monoclinic Ca4Mn3SnO12 in P21/c; r²SCAN+U; ΔEf: -2.54 eV/atom
hexagonal MnCo4In in P63mc; DFT-PBE; ΔEf: 0.05 eV/atom
triclinic Ag5NiCl12 in P-1; r²SCAN+U; ΔEf: -0.58 eV/atom
orthorhombic LuAlSe3 in Pnma; r²SCAN+rVV10; ΔEf: -1.54 eV/atom
AgLaO2 in P63/mmc; DFT-PBE; ΔEf: -2.20 eV/atom
orthorhombic Nb3Co4B7 in Cmcm; DFT-r2SCAN; ΔEf: -0.57 eV/atom
tetragonal Ca2YF7 in I4/mmm; r²SCAN+rVV10; ΔEf: -4.28 eV/atom
CaAuSb in F-43m; DFT (LDA); ΔEf: -0.88 eV/atom
tetragonal Ca2FeO3Br in P4/nmm; DFT-r2SCAN; ΔEf: -2.52 eV/atom
WPdSi in F-43m; DFT-PBEsol; ΔEf: 0.52 eV/atom
triclinic LiCo2CrO4 in P-1; r²SCAN+U; ΔEf: -1.78 eV/atom
tetragonal BeInN in P4/nmm; r²SCAN+rVV10; ΔEf: -0.52 eV/atom
wurtzite ZnO; DFT-HSE06; ΔEf: -1.54 eV/atom [observed: formation enthalpy -348.28 kJ/mol (298.15 K)]